Calculated properties

Formula & Theory & Remark & Inverse interface capacitance (electronic response only) [m²/F] & Frozen-ion interfacial contribution to the equivalent oxide thickness [angstrom] \\
\hline
Fm-3m ZrO2(110), distorted by relaxation, on Pm-3m NiAl(110) & r²SCAN+rVV10 & an idealized interface; this method failed its lab check & 0.1 & 0.0 \\
PbZrO3(001) (distorted by relaxation)/Cu(100) & r²SCAN+rVV10 & an idealized interface; this method failed its lab check & -1.2 & -0.4 \\